Q: What does DFT (r2SCAN) give for Sr in Cu at 650 K?
A: The free energy of segregation to grain boundaries is -1.95 eV, the segregation energy at the deepest site is -2.33 eV and the volume added per dissolved atom is 20.6 Å³.

Q: What does DFT (r2SCAN) give for the Mg impurity in Cu at T = 800 K?
A: The free energy of segregation to grain boundaries is -0.442 eV, the segregation energy at the deepest site is -0.618 eV and the volume added per dissolved atom is 5.38 Å³.